DFT results

compound & space group & functional & remark & total spin moment per formula unit [μB] \\
\hline
tetragonal Mo$_3$Ta$_3$C & P4/mmm, tetragonal & r2SCAN meta-GGA & - & 0.00 \\
tetragonal AlTc$_2$Si$_2$ & I4/mmm, tetragonal & GGA-PBEsol & - & 0.00 \\
tetragonal AlSi$_2$As & I$\bar{4}$2d, tetragonal & r²SCAN+rVV10 & - & 0.00 \\
tetragonal NiPdPtCo & I$\bar{4}$m2, tetragonal & HSE06 hybrid DFT & - & 4.09 \\
trigonal BiSiTe$_3$ & P$\bar{3}$1m, trigonal & r²SCAN+D4 & - & 0.00 \\
rhombohedral Bi$_2$AgTlSe$_4$ & R$\bar{3}$m, rhombohedral & r²SCAN+rVV10 & - & 0.00 \\
trigonal Pt$_2$GeS$_6$ & P$\bar{3}$1m, trigonal & r²SCAN+rVV10 & - & 0.00 \\
trigonal ZrMgTeO$_6$ & P312, trigonal & r2SCAN meta-GGA & - & 0.00 \\
trigonal Pr$_2$SeS$_2$ & P$\bar{3}$m1, trigonal & HSE06 hybrid DFT & 4f moments left out & 0.00 \\
cubic Pu$_3$SrRb$_4$O$_{12}$ & Im$\bar{3}$m, cubic & r2SCAN meta-GGA & - & 6.0 \\
cubic HgPt$_4$La & F$\bar{4}$3m, cubic & r2SCAN meta-GGA & - & 0.00 \\
cubic Ge$_{12}$Si$_5$ & Fd$\bar{3}$m, cubic & HSE06 hybrid DFT & - & 0.00 \\
cubic ThSr$_6$O$_8$ & Fm$\bar{3}$m, cubic & r2SCAN meta-GGA & - & 0.00 \\
hexagonal hafnium(II) oxide & P$\bar{6}$2m, hexagonal & r2SCAN meta-GGA & - & 0.00 \\
cubic silver metaantimonate & Fd$\bar{3}$m, cubic & r2SCAN meta-GGA & - & 0.00 \\
hexagonal AgSrSb & P6$_3$/mmc, hexagonal & r²SCAN+rVV10 & - & 0.00 \\
orthorhombic Ni$_4$V$_5$NbSi$_2$ & Imma, orthorhombic & r2SCAN meta-GGA & - & 0.00 \\
monoclinic MnScO$_3$ & P2$_1$/c, monoclinic & MS1 & not the ground state & 4.0 \\
monoclinic ZnAg$_2$SiTe$_4$ & Pc, monoclinic & r2SCAN meta-GGA & - & 0.00 \\
tetragonal Ga$_7$Pt$_2$Ca & I4/mmm, tetragonal & r2SCAN meta-GGA & - & 0.00 \\
trigonal ZnCuO$_2$ & P3m1, trigonal & GGA-PBE & - & 0.30 \\
hexagonal Hf$_3$C$_2$Sb & P6$_3$/mmc, hexagonal & r2SCAN meta-GGA & - & 0.00 \\
rocksalt burnt lime & - & r²SCAN+rVV10 & - & 0.00 \\
orthorhombic V$_3$TiO$_8$ & Cmmm, orthorhombic & GGA-PBEsol & another spin order may be lower & 3.0 \\